r2SCAN+rVV10 shifted to the HSE06 gap run on AlSn4Se6 (P1) finished: computed onset above band gap = 0.42 eV, onset of direct absorption at 10 per μm = 1.98 eV, direct absorption at 589 nm = 16 per μm, efficiency of an ideal solar cell 0.5 μm thick by direct absorption = 19.7 %
DFT (PBEsol) run on Sr2MnZnO2Se2 (P3m1) finished: reflectance at 589 nm = 20.31 %, refractive index at 589 nm = 2.637, extinction coefficient at 589 nm = 0.094, refractive index at 193 nm = 2.250, extinction coefficient at 193 nm = 1.487
r2SCAN+rVV10 run on Nb(110)/HfSi2(101) interface (remark: this method failed its lab check) finished: work of separation = 3.62 J/m², work of adhesion (at most twice the metal's surface energy) = 3.62 J/m², contact angle = 63 degrees
DFT (r2SCAN) run on ZrIn (P4/mmm) finished: absorption of a small sphere in water (400 to 700 nm) = 14 μm²/μm³, absorption of a small sphere in water (700 to 1350 nm) = 6.8 μm²/μm³
r2SCAN+rVV10 run on Na2Se2 (P63/mmc) finished: rms displacement along one axis at 298 K (Na) = 0.151 Å, rms displacement along one axis at 298 K (Se) = 0.135 Å
DFT (r2SCAN) run on Y6RhIn2 (P-62m) finished: resistivity times mean free path along worst axis = 48.7 ×10⁻¹⁶ Ω m², spin polarisation of current = 11 %
DFT (r2SCAN) run on Li5PS4Cl2 (Amm2) finished: electron mass (along b) = 0.70 m_e, electron mass (along a) = 1.4 m_e, electron mass (along c) = 3.7 m_e
DFT (r2SCAN) run on Y2Ag2Se3S (Cm) (remark: signs depend on the cell's orientation) finished: ions' part of the Pockels coefficient (r33) = -1.00 pm/V, ions' part of the Pockels coefficient (r11) = 0.51 pm/V, ions' part of the Pockels coefficient (r42) = -0.68 pm/V, ions' part of the Pockels coefficient (r53) = -0.16 pm/V, ions' part of the Pockels coefficient (r23) = -0.62 pm/V, ions' part of the Pockels coefficient (r31) = 0.19 pm/V
DFT (r2SCAN) run on Pb/BP(001) finished: interface energy = 1.09 J/m²
HSE06+D3(BJ) run on ZrS3 (P21/m), -1.5% uniaxial strain along [010] finished: lowest optical phonon at the zone centre (negative if imaginary) = 86.97 cm⁻¹
hybrid DFT (HSE06) run on c-In2O3, substitutional gallium on the indium site neighboring substitutional fluorine on the oxygen site (remark: shallow levels aren't counted) finished: only stable charge = 1 e
DFT (r2SCAN) run on Au3Zn8 (C2/m) finished: absorption of a small sphere in water (400 to 700 nm) = 10 μm²/μm³, absorption of a small sphere in water (700 to 1350 nm) = 2.2 μm²/μm³
r2SCAN+rVV10 with HSE06 band edges run on C7H10Al3FNO12P3 (P-1), P vacancy, site 2i at 0.35 0.83 0.86, in equilibrium with the phases into which the crystal would decompose finished: formation energy with Fermi level in mid gap = 11.66 eV
DFT (PBEsol) run on Fe6CoGe (P4/mmm) finished: resistivity at 300 K = 11.0 μΩ cm
DFT (r2SCAN) run on Gd4RhIn (F-43m) finished: states at the Fermi level per eV per atom of its element (Gd 5d) = 0.74, states at the Fermi level per eV per atom of its element (Gd 4f) = 0.035, states at the Fermi level per eV per atom of its element (Rh 4d) = 0.20, states at the Fermi level per eV per atom of its element (In 5s) = 0.023, states at the Fermi level per eV per atom of its element (In 5p) = 0.54
HSE12s run on L12 TiAl3 (Pm-3m), uniaxial [110] strain of +1%, laterally clamped (remark: without LO-TO splitting) finished: top optical phonon = 353 cm⁻¹
r2SCAN with HSE06 band edges run on Cu3In2GaSe6 (C2), In vacancy, site 2a at 0 0.5 0, in the growth that favours it most (remark: further charges may be stable) finished: formation energy with Fermi level at valence band top (charge +1) = 2.46 eV, formation energy with Fermi level at valence band top (charge -1) = 2.59 eV, formation energy with Fermi level at valence band top (charge -2) = 2.89 eV, formation energy with Fermi level at valence band top (charge -3) = 3.48 eV
DFT (r2SCAN) run on Cs2Rb2BaSrTh2O8 (P2) finished: shear modulus = 31 GPa, Young's modulus = 80 GPa
DFT (r2SCAN) run on Ag2Ga2Sn (C2/m) finished: elastic constant (C44) = 19.1 GPa, elastic constant (C55) = 19.2 GPa, elastic constant (C66) = 13.7 GPa, elastic constant (C15) = -9.2 GPa, elastic constant (C25) = 0.6 GPa, elastic constant (C35) = -9.3 GPa
DFT (r2SCAN) run on Sr2Au4Zn5 (Fmmm) finished: permittivity at 633 nm (ε1) = -9.4, permittivity at 633 nm (ε2) = 13
r2SCAN+rVV10 with HSE06 band edges run on Cu2CdSnTeSe3 (Cm), substitutional antimony on the tin site finished: emission width at 300 K (hole capture at charge 0) = 0.21 eV
DFT (r2SCAN) run on KNaSi2O5 (P21/c) finished: rms displacement at 298 K (K, a) = 0.142 Å, rms displacement at 298 K (K, b) = 0.132 Å, rms displacement at 298 K (K, c) = 0.132 Å, rms displacement at 298 K (Na, a) = 0.115 Å, rms displacement at 298 K (Na, b) = 0.104 Å, rms displacement at 298 K (Na, c) = 0.116 Å
DFT (PBEsol) run on PdNi7 (Fm-3m), Au substituting for Pd, 1 in 4 (remark: doubtful: the average over energy may be far from the value at the Fermi level itself, and can even change the other way) finished: spin polarisation near the Fermi level = -63.25 %
DFT (r2SCAN) run on Pd2SnBi (Pmmn) finished: absorption of a small sphere in water (400 to 700 nm) = 20 μm²/μm³, absorption of a small sphere in water (700 to 1350 nm) = 3.0 μm²/μm³